First-principles data

DFT-r2SCAN gives trigonal Sc₄CBi₂N [P-3m1] a ρλ figure of merit along the worst transport axis of 121 ×10⁻¹⁶ Ω m².
DFT-r2SCAN gives tetragonal NbCuZn [I4mm] a ρλ figure of merit along the worst transport axis of 17.1 ×10⁻¹⁶ Ω m².
DFT-r2SCAN gives Y3Mg4Rh4 [Immm] a ρλ figure of merit along the worst transport axis of 28.2 ×10⁻¹⁶ Ω m².
DFT-r2SCAN predicts that BaLaPt2 [P4/mmm] has a ρλ figure of merit along the worst transport axis of 23.0 ×10⁻¹⁶ Ω m².
DFT-r2SCAN predicts that monoclinic MnCu₈Ga₂ [C2/m] has a ρλ figure of merit along the worst transport axis of 17.9 ×10⁻¹⁶ Ω m².
r2SCAN+rVV10 gives monoclinic VAsTe₄ [C2/m] a ρλ figure of merit along the worst transport axis of 129 ×10⁻¹⁶ Ω m² and a spin polarisation of the current of -50 %.
DFT-r2SCAN gives tetragonal Ca₂TiPt₃Ge₄ [P-4m2] a ρλ figure of merit along the worst transport axis of 60.8 ×10⁻¹⁶ Ω m².
DFT-r2SCAN gives monoclinic Sc₄SbPTe₂ [P2/m] a ρλ figure of merit along the worst transport axis of 32.9 ×10⁻¹⁶ Ω m².